Calculated properties

With r²SCAN, we obtain for Al₄InAg₁₅ [P4/mmm, #123] a mean interband ε″ (800–2500 nm) of 15.

With r²SCAN, we obtain for Au₂Ag₆Pd [C2/m, #12] a mean interband ε″ (800–2500 nm) of 15.

With r²SCAN, we obtain for Zn₆CuLi [Pmm2, #25] a mean interband ε″ (800–2500 nm) of 29.

With r²SCAN, we obtain for Cu₂AsS₄ [I4̄2m, #121] a mean interband ε″ (800–2500 nm) of 3.9.

Calculations on NiTi₃Si₃ [C2/m, #12] with r²SCAN yield a mean interband ε″ (800–2500 nm) of 35.

Calculations on CoTi₂ [Cmcm, #63] with r²SCAN yield a mean interband ε″ (800–2500 nm) of 37.

Calculations on ZnTi₂Zr [P4/mmm, #123] with r²SCAN yield a mean interband ε″ (800–2500 nm) of 50.

With r²SCAN, we obtain for Al₄Pt₂Zr [Pnma, #62] a mean interband ε″ (800–2500 nm) of 29.

Calculations on GaMg₂YGe₂ [Pmc2₁, #26] with r²SCAN yield a mean interband ε″ (800–2500 nm) of 38.

With r²SCAN, we obtain for WScSi [Pnma, #62] a mean interband ε″ (800–2500 nm) of 25.

Calculations on Ga₃Rh₂RuZr₃ [P6̄2m, #189] with r²SCAN yield a mean interband ε″ (800–2500 nm) of 36.

Calculations on CrCoN₂ [R3m, #160] with r²SCAN yield a mean interband ε″ (800–2500 nm) of 21.

Calculations on NiTiP₂ [P4/nmm, #129] with r²SCAN yield a mean interband ε″ (800–2500 nm) of 42.

Calculations on Ti3Ta2NbC6 [C2/m] with r²SCAN yield a mean interband ε″ (800–2500 nm) of 9.0.

Calculations on Al₂Ni₄ZrHf [P6̄m2, #187] with r²SCAN yield a mean interband ε″ (800–2500 nm) of 23.

Calculations on MoCrGaC [P63mc] with r²SCAN yield a mean interband ε″ (800–2500 nm) of 36.